DFT results

ordered Si0.75Ge0.25O2 (P2, No. 3) / SevenNet-0+D3(BJ) (machine-learned potential) / unit cell volume (12 atoms) 96.98 Å³ / volume per atom 8.082 Å³
MnFe6Co4Al (Pmm2) / DFT (r2SCAN) / volume of the conventional unit cell 283.4 Å³ / number of atoms in the cell 24 / volume per atom 11.81 Å³